AlGaIn2SbAs3 (Pmm2, no. 25) / PW91 / cell volume 224.1 Å³ / number of atoms in the cell 8
Cu3Pt (R-3m, no. 166) / SOGGA / unit-cell volume (hexagonal axes, Z = 3) 148.9 Å³ / volume per atom 12.41 Å³
AlBNP (Pmm2, no. 25) / GGA-PBEsol / cell volume (4 atoms) 44.31 Å³ / volume per atom 11.08 Å³
AlNi2W (Fm-3m, no. 225) / MACE-MPA-0 (machine-learned potential) / unit cell volume (16 atoms) 206.0 Å³
SOD-magnesium oxide / PET-OMAD-S (machine-learned potential) / cell volume (12 atoms) 175.2 Å³ / volume per atom 14.60 Å³
AcHCl2 (P63/mmc, no. 194) / optB86b-vdW / volume of the unit cell 194.7 Å³ / number of formula units Z 2
ZrNi4Al2 (P21/m) / r²SCAN / unit cell volume (Z = 2) 184.0 Å³
In4Cu (Im-3m, no. 229) / GGA-PBEsol / unit cell volume 235.4 Å³ / number of formula units Z 2